First-principles data

crystal  symmetry  method  result
Cu₅Sn  No. 5  AM05  cell volume 154.7 Å³; number of formula units Z 2
GdGa₂AlO₆  No. 146  GGA-PBEsol  cell volume (hexagonal axes, 30 atoms) 316.0 Å³
Mg₄SeSTe₂  No. 82  PET-OMat-S (machine-learned potential)  cell volume 469.3 Å³; number of atoms in the cell 16
Li₂MoO₃(TeO₃)  No. 14  r2SCANh  cell volume 485.2 Å³; number of formula units Z 4; volume per atom 12.13 Å³